Calculated properties

Crystal; Space group; Theory; Computed spin-orbit-corrected G0W0 minimum direct gap [eV]; Computed energy of the minimum direct gap above Eg in G₀W₀ with SO coupling [eV]
monoclinic InMg2N4Sb; Pc; G0W0@r²SCAN (with r²SCAN's spin-orbit coupling added); 2.62; 0.00
monoclinic Br2Cl4K2PbSn; P2_1/c; G0W0@r²SCAN (with r²SCAN's spin-orbit coupling added); 2.60; 0.00
InAs; R3m; G0W0@r²SCAN (with r²SCAN's spin-orbit coupling added); 0.26; 0.00
tetragonal thallium indium selenide; I4/mcm; G0W0@r²SCAN (with r²SCAN's spin-orbit coupling added); 1.45; 0.00
monoclinic O2RbSb; C2/c; G0W0@r²SCAN (with r²SCAN's spin-orbit coupling added); 4.16; 0.00
2H-tungsten(IV) selenide; P6_3/mmc; G0W0@r²SCAN (with r²SCAN's spin-orbit coupling added); 1.74; 0.29
orthorhombic Ca3Hf2O7; Ccce; G0W0@r²SCAN (with r²SCAN's spin-orbit coupling added); 6.21; 0.02
liberite (lithium beryllium silicate); -; G0W0@r²SCAN; 10.12; 0.30